Calculated properties

ScZr₈Co₉Ni₃Sn₉ (P31m) by r2SCAN -> G 77 GPa, elastic modulus 192 GPa
SrCa2I6 (C2/m) by r²SCAN+rVV10 -> hole effective mass at 19° from [10−1] 0.48 mₑ, mh* along b 1.9 mₑ, hole effective mass at 22° from [101] 2.0 mₑ